Calculated properties

r2SCAN run on Nb3C in Pmmn, dilute Sr solute finished: enthalpy of solution of Sr substituting for Nb = 3.78 eV, enthalpy of solution of Sr substituting for Nb at the solubility limit = 3.78 eV, misfit volume of substitutional strontium on the niobium sublattice = 10.4 Å³